First-principles data

| crystal | space group | theory | smallest vertical energy difference, up to 5 eV, between the electron band and the next band near the conduction band edge in HSE06 [eV] | HSE06-calculated limited DOS effective mass of electrons [m₀] |
|---|---|---|---|---|
| BiSb3F20 | C2 | HSE06 hybrid DFT | 2.22 | 1.869 |